Calculated properties

r2SCAN+rVV10 predicts that AlGaN2 (010) [wurtzite (10-10)] on top of ZnSiO3 (100) has a d_min (film–substrate) of 1.92 Å.

HSE06 predicts that N on O's site in La4Al2O9 (P21/c) (site 4e at 0.06 0.74 0.88) has a trap level E_t − E_v (3+/2+) of 1.08 eV, a trap depth E_c − E_t (3+/2+) of 4.64 eV, a trap level E_t − E_v (0/1-) of 2.21 eV and a trap depth E_c − E_t (0/1-) of 3.50 eV.

HSE06 predicts that a Mo substitutional on W in amorphous W25O75 (mean over sites) (remark: this method failed its lab check; a learned potential made the glass; the carrier often lies away from the defect) has a trap level E_t − E_v (2-/3-) of 3.61 eV, a trap depth E_c − E_t (2-/3-) of 0.15 eV, a trap level E_t − E_v (0/2-) of 3.42 eV, a trap depth E_c − E_t (0/2-) of 0.35 eV, a trap level E_t − E_v (1-/3-) of 3.60 eV and a trap depth E_c − E_t (1-/3-) of 0.17 eV.

r2SCAN with HSE06 band edges gives Sb vacancy in ullmannite-type IrSbSe (P213) (remark: further charges may be stable) a trap level E_t − E_v (2+/1+) of 0.17 eV, a trap depth E_c − E_t (2+/1+) of 1.74 eV, a trap level E_t − E_v (1+/0) of 0.73 eV, a trap depth E_c − E_t (1+/0) of 1.17 eV, a trap level E_t − E_v (0/1-) of 1.03 eV and a trap depth E_c − E_t (0/1-) of 0.87 eV.

r2SCAN+rVV10 predicts that LiTlTcCl6 (P-31c) has a conduction-band effective mass of 8.10 m_0.

HSE06 predicts that RbCaCoBr5 (C2/c) has a maximum absolute local magnetic moment on Co (atomic-sphere integration) of 2.63 μ_B.

PBEsol+DMFT gives a Pt substitutional on Ti in B11 TiAu (P4/nmm) (1 in 16) a maximum long-time d-shell magnetic moment in the paramagnetic phase of 0.179 μ_B and an instantaneous d-shell moment (maximum over sites) of 1.668 μ_B.

AM05 predicts that PbRhF6 (R-3m) has a DOS within ~0.2 eV of E_F of 0.766 states/eV per atom.

r2SCAN gives SrIr2Ge2 (I4/mmm) a mean Bader basin volume V_Bader of Sr of 17.5 Å3, a mean Bader basin volume V_Bader of Ir of 21.6 Å3 and a mean Bader basin volume V_Bader of Ge of 17.2 Å3.

optPBE-vdW predicts that HfTe2 (P63mc) has a minimum optical phonon frequency ω_min at the Γ point (imaginary modes negative) of 13.67 1/cm.

r2SCAN+rVV10 shifted to the HSE06 gap gives C10H9ClN4OS (P-1) a long-wavelength refractive index of 1.87, an optical dielectric constant of 3.50, a 589 nm refractive index of 1.94, a static electronic birefringence of 0.315, an optical anisotropy Δn (589 nm) of 0.373 and an Abbe number of 17.

LC-ωPBE gives MoS3 (P63) a calculated smallest direct gap of 5.808 eV.

r2SCAN+rVV10 gives C14H8I2N4 (P21/c) an average C Bader charge of 0.25 e, an average H Bader charge of 0.11 e, an average N Bader charge of -1.29 e and an average I Bader charge of 0.41 e.

r2SCAN+U predicts that Ca2Ni3O8 (C2/m) (at 300 K) has a lattice thermal conductivity along the a axis within a single 100 nm grain of 8.3 W/m·K, a b-axis lattice thermal conductivity of a single 100 nm grain of 12 W/m·K and a κ_L along c in a single 100 nm grain of 13 W/m·K.

r2SCAN+rVV10 predicts that C20H18Fe3N4O18 (P-1) has a bulk elastic modulus of 45 GPa.

r2SCAN gives Gd3Au4Al2 (C2/m) a DOS(E_F) of 0.51 per eV per atom.